Simulation summary

* W3Nb (space group Cmcm): PET-OMAD-S (machine-learned potential) conventional cell volume 257.6 Å³, number of atoms in the cell 16
* HfRhCu2 (space group I4/mmm): r²SCAN cell volume 113.8 Å³, number of formula units Z 2
* CaMg4Sc (space group F-43m): PBE+U cell volume 616.9 Å³, number of atoms in the cell 24
* K2NiF4-type rubidium tetrafluorozincate: GGA-PBE cell volume 248.4 Å³, number of formula units Z 2
* CsTl2TaO4 (space group Cm): HSE06 unit cell volume 390.5 Å³, number of formula units Z 2
* In4Al2N4AsP (space group Cm): PET-MAD-S 1.6+D3(BJ) (machine-learned potential) unit-cell volume 407.5 Å³, number of formula units Z 2
* CuZnAuSiTe4 (space group I-4): r²SCAN volume of the conventional unit cell (16 atoms) 445.0 Å³, volume per atom 27.81 Å³
* KBiP2S6 (space group Pc): r²SCAN+rVV10 unit-cell volume 478.0 Å³, number of atoms in the cell 20, volume per atom 23.90 Å³
* InAlO3 (space group R3m): LAK volume of the conventional unit cell (hexagonal axes, Z = 3) 166.5 Å³
* Lu2ScAlO6 (space group P4/mmm): PW91 cell volume V (Z = 1) 113.4 Å³
* GdRu2 (space group Fd-3m): PET-OMat-S (machine-learned potential) (remark: not the ground state) unit cell volume 433.9 Å³, number of formula units Z 8
* ordered InAs0.75P0.25 (space group Cm): GFN1-xTB (tight binding) unit cell volume (16 atoms) 442.1 Å³
* Y2Zr2GeSi (space group P4mm): LDA volume of the unit cell 129.7 Å³, number of formula units Z 1
* CrPuO6 (space group P4_2/m): r²SCAN+U cell volume V 293.8 Å³, number of atoms in the cell 16
* Ag3Sc2V3O12 (space group Ia-3d): r²SCAN unit-cell volume (Z = 8) 2048 Å³
* HfZr2C (space group Cm): r²SCAN unit cell volume 2795 Å³, number of formula units Z 38
* Au4Cu2Pd3Sb3 (space group P3m1): GGA-PBE unit cell volume 252.6 Å³, number of atoms in the cell 12
* NbVFe6 (space group P-6m2): r²SCAN (remark: doubtful: it relaxed to a cell whose proportions differ from the given one's by over 8%) conventional cell volume 102.1 Å³, number of formula units Z 1
* TiVH3 (space group R3m): r²SCAN conventional cell volume (hexagonal axes) 117.0 Å³, number of atoms in the cell 15, volume per atom 7.800 Å³
* CdGe2SnO5 (space group P3m1): optB88-vdW volume of the unit cell (9 atoms) 133.8 Å³
* AgNCO (space group P2_1/m): rev-vdW-DF2 unit-cell volume (8 atoms) 119.6 Å³, volume per atom 14.95 Å³
* CaScCu2Ga2 (space group P-3m1): GGA-PBEsol unit cell volume (Z = 1) 108.2 Å³, volume per atom 18.03 Å³
* SrPd2Au (space group R-3m): r²SCAN volume of the unit cell (hexagonal axes) 726.1 Å³, number of atoms in the cell 36
* B2NSb (space group Amm2): r²SCAN+D3(BJ) unit-cell volume 407.2 Å³, number of atoms in the cell 24, volume per atom 16.96 Å³